DFT-r2SCAN gives Ba3ZnSb2O9 (No. 164) a highest phonon frequency of 726 cm-1, a mean phonon frequency of 291 cm-1, a Debye temperature of the mean phonon frequency of 559 K, a widest phonon gap of 44 cm-1, a zero point energy of 54.2 meV/atom and an isochoric specific heat at 298 K of 0.357 J/(g K).

DFT-r2SCAN gives Tl4V2O7 (P-3m1) a highest phonon frequency of 904 cm-1, a highest longitudinal phonon frequency at gamma of 902 cm-1, a mean phonon frequency of 282 cm-1, a Debye temperature of the mean phonon frequency of 541 K, a widest phonon gap of 252 cm-1 and a zero point energy of 52.4 meV/atom.

DFT-r2SCAN gives niobium titanium phosphate (No. 161) a highest phonon frequency of 1277 cm-1, a mean phonon frequency of 507 cm-1, a Debye temperature of the mean phonon frequency of 972 K, a widest phonon gap of 256 cm-1, a zero point energy of 94.2 meV/atom and an isochoric specific heat at 298 K of 0.636 J/(g K).

r²SCAN+U predicts that CaTi2O4-type magnesium chromite has a highest phonon frequency of 720 cm-1, a highest longitudinal phonon frequency at gamma of 720 cm-1, a mean phonon frequency of 405 cm-1, a Debye temperature of the mean phonon frequency of 778 K, a widest phonon gap of 0 cm-1 and a zero point energy of 75.4 meV/atom.